negatively charged NV center in cubic SiC with Ge at three cap sites and strain components of −2%, −2% and +1.2% by PBE => zero-phonon line (ZPL) 1.174 eV, spontaneous emission lifetime 68.8 ns, Stark dipole Δμz 2.09 D